{"formula": "CuY₇I₁₂", "sg": "R-3", "xc": "r2SCAN+rVV10", "remark": "the magnetic order is undecided", "maximum on-site magnetic moment [μ_B]": 0.14, "magnetization [T]": 0.01, "magnitude of the spin polarization at the Fermi level [%]": 8}
{"formula": "Ho2CdGe2", "sg": "P4/mbm", "xc": "DFT-r2SCAN", "room-temperature resistivity [micro-ohm cm]": 39.0}
{"formula": "Ba3GdInS6", "sg": "R-3c", "case": "(05-54) surface, ending in S over S and S, from the bulk band edges", "xc": "r2SCAN+rVV10", "E_vac − E_CBM [eV]": 2.47}
{"formula": "PdTiHf₂N", "sg": "P4/mmm", "xc": "DFT-r2SCAN", "absorption cross section per unit volume of a small sphere in water from 400 to 700 nm [μm²/μm³]": 15, "absorption cross section per unit volume of a small sphere in water from 700 to 1350 nm [μm²/μm³]": 5.2}